Simulation summary

GeSi₇ (R-3m) ((0001)-plane biaxial strain: +2.4%) was studied in DFT-PBEsol, where its mean density of states in a window of roughly ±0.2 eV centred on E_F equals 0.458 states/eV per atom, its total energy per atom referenced to zero strain equals 12.08 meV/atom and its mean biaxial stress (tension positive) equals 3.535 GPa.
LaYAuGe (Amm2) was studied in PET-MAD-S 1.6 (machine-learned potential), where its mean atomic volume equals 26.0 Å^3/atom.
Within r²SCAN with HSE06 band edges, Bi on the Nd site (Bi_Nd) in NdBi₂O₄Br (P4/mmm) is found to have a number of unpaired electrons outside 4f shells in charge state +2 of 0.00, a number of unpaired electrons outside 4f shells in charge state +1 of 1 and a number of unpaired electrons outside 4f shells in charge state 0 of 0.00.
Within r²SCAN+U, Cs2CoPd3F12 (P-1) is found to have a computed E_g^dir of 0.81 eV.
Within r²SCAN+rVV10, K₂Pu₂ZrSe₆ (C2/m) is found to have a 4p-projected electron count per Se site in the occupied bands of 4.6 and a VBM-referenced center of mass of the occupied Se 4p partial DOS of -2.77 eV.
Y₂PdGa₆ (Fm-3m) was studied in DFT (r2SCAN), where its wavelength at the reflectance minimum equals 430 nm and its reflectivity at the dip wavelength equals 54 %.
Ca₂Ta₂O₇ (calcium pyrotantalate) (Fd-3m) was studied in DFT (r2SCAN) (remark: doubtful: two programs disagree under PBEsol), where its static ε_r equals 62.7. Experimentally, Ca2Ta2O7 (monoclinic weberite polytype) has a static permittivity of 22.6 (ceramic, microwave frequency, corrected for porosity).
Within DFT (r2SCAN), Cu_i at the GaAs/Ge(001) heterointerface (2D concentration of 1.55×10¹⁴ atoms per cm²) (remark: another sort of site lies lower) is found to have an impurity energy at the interface relative to the Ge interior of -0.09 eV, an interfacial segregation energy relative to bulk GaAs of -0.32 eV and an E(impurity in GaAs) − E(impurity in Ge) of 0.23 eV.
Within optB86b-vdW, Ti₂CH₂ (P3m1) is found to have a ΔE_f of -0.67 eV atom⁻¹.
Within r²SCAN+rVV10, amorphous 38.7In₂O₃·22.6Ga₂O₃·38.7ZnO (remark: a learned potential made the glass) is found to have a harmonic phonon specific heat at 500 K of 0.479 kJ/(kg K) and a harmonic phonon specific heat at 600 K of 0.492 kJ/(kg K).
Cl on the O site (Cl_O) (site 2 of 2) in 6H-BaFeO₃ (P6₃/mmc) (site fraction 1/18) was studied in DFT (r2SCAN), where its mean density of states in a window of roughly ±0.4 eV centred on E_F equals 0.211 states/eV per atom, its spin polarisation near the Fermi level equals -91.16 %, its net μ_spin per cell equals 19 μ_B and its maximum site-projected spin moment equals 3.778 μ_B.
Within r²SCAN+rVV10, RbCeScSe5 (Cmcm) is found to have a shortest Se–Se distance of 2.36 Å, a d_NN(Sc–Se) of 2.68 Å, a d_NN(Ce–Se) of 2.91 Å and a d_NN(Rb–Se) of 3.46 Å.
BiNb₃O₉ (P2₁/m) was studied in DFT (r2SCAN), where its effective mass of electrons equals 1.30 mₑ.
Hf₂NbAu (P4/mmm) was studied in DFT (r2SCAN), where its elastic stiffness C11 equals 172 GPa, its elastic stiffness C12 equals 154 GPa, its elastic stiffness C13 equals 120 GPa, its elastic stiffness C33 equals 169 GPa, its elastic stiffness C44 equals 69.7 GPa and its elastic stiffness C66 equals 54.5 GPa.
Within DFT (r2SCAN), La₄Au₂O₉ (Pbcn) is found to have a Pugh's ratio B/G of 2.48, a longitudinal elastic wave velocity (v_l) of 4.75 km s⁻¹, a transverse elastic wave velocity v_t of 2.44 km s⁻¹, a Debye sound velocity v_D of 2.73 km s⁻¹, a Debye temperature of 326 K and a minimum lattice thermal conductivity κ_min of 0.86 W/mK.
cubic Na₃OCl(100)/tetragonal AlInP₂(100) [zincblende (110)], lattice match 2 was studied in r²SCAN+rVV10 with HSE06 band edges, where its barrier height for holes going from Na₃OCl to AlInP₂ equals -1.01 eV and its barrier height for electrons going from AlInP₂ to Na₃OCl equals 0.468 eV.
Within r²SCAN+U shifted to the HSE06 gap, Cs2UI6 (Fm-3m) is found to have a direct absorption coefficient at 589 nm of 0.00 per μm and an ideal solar cell efficiency η (thickness L = 0.5 μm, direct absorption) of 9.4 %.
Within DFT (r2SCAN), Ca3NiGa3 (C2/m) is found to have a mean Bader effective charge Q_B of Ca of 1.34 e, a mean Bader effective charge Q_B of Ni of -0.93 e and a mean Bader effective charge Q_B of Ga of -1.03 e.
Within DFT (r2SCAN), beta-diniobium nitride (P-31m) is found to have an intraband plasma frequency of 3.88 eV, a Fermi-surface rms average of v_F of 4.56 ×10⁵ m/s, a figure of merit ρ_0λ of 15.2 ×10⁻¹⁶ Ω m², a plasma frequency along the direction where it is lowest of 3.55 eV, a Drude plasma energy (maximum over directions) of 4.48 eV and a resistivity–mean free path product along the best axis of 11.8 ×10⁻¹⁶ Ω m².
a hexagonal V₂AlC(0001)/hexagonal Cr₂AlC(0001) junction was studied in r²SCAN+rVV10, where its work of separation per unit area equals 6.91 J/m², its shortest nearest-neighbour distance across the interface equals 2.66 Å and its work function of V₂AlC minus that of Cr₂AlC equals 0.267 eV.
Within r²SCAN+U, In₂VF₆ (P2₁/c) is found to have a Pugh's ratio B/G of 1.75, a longitudinal elastic wave velocity (v_l) of 2.92 km s⁻¹, a transverse elastic wave velocity v_t of 1.66 km s⁻¹, a Debye sound velocity v_D of 1.85 km s⁻¹, a Debye temperature of 214 K and a minimum lattice thermal conductivity κ_min of 0.52 W/mK.
Mn₄Ni₈Ga₃Ge (R-3m) was studied in DFT (r2SCAN), where its saturation magnetization equals 1.12 T and its spin polarization at E_F equals -43 %.
Within DFT (r2SCAN), V₃ZnN (Cmcm) is found to have an ε_2^inter(0.5 eV) of 71, an ε_2^inter(0.75 eV) of 63, an ε_2^inter(1 eV) of 49, an ε_2^inter(1.25 eV) of 36, an ε_2^inter(1.5 eV) of 30 and an ε_2^inter(2 eV) of 25.
Within DFT (r2SCAN), PbV₄Se₈ (C2/m) is found to have a Se 4p-band center vs. E_F (occupied states) of -2.99 eV.